Calculated properties

According to DFT-HSE06, Cd2HgSnS4 (space group Pmm2, no. 25) (on the lattice of Cd2HgZnS4) has a min. optical phonon freq. at Γ (imag. as negative) of -68.91 cm-1. According to DFT-PBEsol, YCoSi (space group P4/nmm, no. 129) has a min. optical phonon freq. at Γ (imag. as negative) of 135.8 cm-1. At the MACE-MPA-0 (machine-learned potential) level, Hf2Si3C5 (space group I-4m2, no. 119) shows a min. optical phonon freq. at Γ (imag. as negative) of 56.22 cm-1. According to DFT (LDA), SnBi4Se7 (space group P-3m1, no. 164) has a min. optical phonon freq. at Γ (imag. as negative) of 21.30 cm-1. At the PET-OMat-S (machine-learned potential) level, Ga5N3P2 (space group R3m, no. 160) shows a min. optical phonon freq. at Γ (imag. as negative) of 58.93 cm-1. According to rVV10, HfSnS3Te (space group P3m1, no. 156) has a min. optical phonon freq. at Γ (imag. as negative) of 15.45 cm-1. At the rVV10 level, Zr3Sn2S5Se5 (space group P3m1, no. 156) shows a min. optical phonon freq. at Γ (imag. as negative) of 13.72 cm-1. According to DFT-HSE06, ordered Hg0.5Zn0.5Te (space group P-4m2, no. 115) has a min. optical phonon freq. at Γ (imag. as negative) of 21.94 cm-1. At the PET-MAD-S 1.6 (machine-learned potential) level, Pb3Si2C3 (space group Fmm2, no. 42) shows a min. optical phonon freq. at Γ (imag. as negative) of -157.2 cm-1. According to PET-OMAD-S (machine-learned potential), BaMgLi2V2O8 (space group P-3) has a min. optical phonon freq. at Γ (imag. as negative) of 91.74 cm-1. According to CHGNet 0.3.0 (machine-learned potential), ordered CdS0.5Se0.5 (space group I41/amd, no. 141) (+0.75% biaxial strain in the (001) plane) has a min. optical phonon freq. at Γ (imag. as negative) of -111.7 cm-1. According to DFT-PBEsol, Ca6ZrSe8 (space group Fm-3m) (-1.2% biaxial strain in the (111) plane) has a min. optical phonon freq. at Γ (imag. as negative) of 71.41 cm-1, an average ε_∞ of 6.298 and a zero-frequency electronic refractive index (directional average) of 2.510. At the DFT-r2SCAN level, CuZnScSe3 (space group Cm) (on the lattice of CuZnGaSe3) shows a min. optical phonon freq. at Γ (imag. as negative) of 25.42 cm-1. At the PET-OMat-S (machine-learned potential) level, SrPdNiZn5 (space group Imm2, no. 44) shows a min. optical phonon freq. at Γ (imag. as negative) of 44.46 cm-1. At the r²SCAN+D3(BJ) level, GaBNAs (space group P-6m2) (at 1 GPa) shows a min. optical phonon freq. at Γ (imag. as negative) of 36.22 cm-1. According to DFT-HSE06, TaGaAl2 (space group I4/mmm) has a min. optical phonon freq. at Γ (imag. as negative) of 115.8 cm-1.